DFT results

SevenNet-l3i5 (machine-learned potential) gives Mg<sub>2</sub>Ti<sub>3</sub>O<sub>8</sub> in P6<sub>3</sub>mc a unit-cell volume (26 atoms) of 291.3 Å³. PET-MAD-S 1.6 (machine-learned potential) predicts that K<sub>2</sub>MgGeS<sub>4</sub> in I-42m has a unit-cell volume of 383.2 Å³ and a number of atoms in the cell of 16. DFT-LDA predicts that MnAsO<sub>3</sub> in R3m has a unit-cell volume (hexagonal axes, 15 atoms) of 179.0 Å³. r2SCAN meta-GGA gives hexagonal RhB a unit-cell volume of 40.40 Å³, a number of formula units Z of 2 and a volume per atom of 10.10 Å³. DFT (PBEsol) predicts that CuTaN2 in P21/m has a unit-cell volume of 97.04 Å³ and a number of atoms in the cell of 8. r2SCAN meta-GGA predicts that CaFeO(BO<sub>3</sub>) in Pm has a unit-cell volume (7 atoms) of 78.33 Å³. r2SCAN meta-GGA gives Cu<sub>2</sub>HgSiS<sub>2</sub>TeSe in P1 a unit-cell volume (8 atoms) of 176.7 Å³. r2SCAN+U gives Cu<sub>4</sub>Pt<sub>3</sub>O<sub>8</sub> in R-3m a unit-cell volume (hexagonal axes) of 562.0 Å³ and a number of atoms in the cell of 45. r2SCAN meta-GGA gives Cd<sub>4</sub>SiS<sub>6</sub> in Cc a unit-cell volume of 1029 Å³ and a number of formula units Z of 4. DFT-LDA gives Sc2PI2 in P-3m1 a unit-cell volume (5 atoms) of 124.4 Å³ and a volume per atom of 24.87 Å³. LAK gives Al<sub>3</sub>BAs<sub>3</sub>Sb in Amm2 a unit-cell volume (16 atoms) of 361.4 Å³. rev-vdW-DF2 predicts that Cu<sub>3</sub>Te in R-3m has a unit-cell volume (hexagonal axes) of 400.6 Å³ and a number of atoms in the cell of 24. r2SCAN meta-GGA predicts that Mg<sub>2</sub>Cu<sub>6</sub>Ga<sub>5</sub> in Pm-3 has a unit-cell volume of 551.5 Å³ and a number of formula units Z of 3. r2SCAN meta-GGA predicts that Ba<sub>3</sub>SrZn<sub>2</sub>W<sub>2</sub>O<sub>12</sub> in R3m has a unit-cell volume (hexagonal axes) of 792.0 Å³ and a number of formula units Z of 3. r2SCAN meta-GGA predicts that BaNi<sub>2</sub>Cu<sub>3</sub> in P6/mmm has a unit-cell volume of 93.54 Å³ and a number of formula units Z of 1. r2SCAN meta-GGA gives Rb<sub>2</sub>CuAuI<sub>4</sub>Br<sub>2</sub> in Fmmm a unit-cell volume (Z = 4) of 1490 Å³.